## BaRuCl6 in R-3m, rhombohedral
r2SCAN+rVV10 results
unit cell volume (hexagonal axes, Z = 3): 600.7 Å³

## Na3SbO in P-1, triclinic
r2SCAN+rVV10 results
cell volume: 705.6 Å³
number of atoms in the cell: 30
volume per atom: 23.52 Å³

## In2GaAlSb4 in R3m, rhombohedral
DFT-r2SCAN results
cell volume (hexagonal axes, 24 atoms): 771.8 Å³

## CdTiO3 in Pnma
DFT-r2SCAN results
conventional cell volume (Z = 4): 219.6 Å³

## Sc2Ru3Sn in Cmmm, orthorhombic
rev-vdW-DF2 results
unit-cell volume (12 atoms): 194.9 Å³

## stibnite Sb2S3 in Pnma
PBE0 results
cell volume: 523.6 Å³
number of formula units Z: 4

## Ge6S2SeTe3 in Pmmm, orthorhombic
DFT-r2SCAN results
unit cell volume (12 atoms): 285.6 Å³

## BaTaF7 in P2_1/m, monoclinic
DFT-r2SCAN results
unit cell volume (18 atoms): 261.9 Å³
volume per atom: 14.55 Å³

## Sc2Cl2I3Br in P1, triclinic
r2SCAN+D3(BJ) results
unit cell volume: 274.6 Å³
number of formula units Z: 1
volume per atom: 34.33 Å³

## ordered Sn0.5Ge0.5Se in R-3m, rhombohedral
PET-OMAD-S (machine-learned potential) results
unit cell volume (hexagonal axes): 570.5 Å³
number of atoms in the cell: 24

## Ru3Ni in Pmm2, orthorhombic
MACE-MPA-0 (machine-learned potential) results
unit cell volume (4 atoms): 52.77 Å³

## Hf6Fe16Si7 in Fm-3m, cubic
DFT-r2SCAN results
unit cell volume: 1543 Å³
number of formula units Z: 4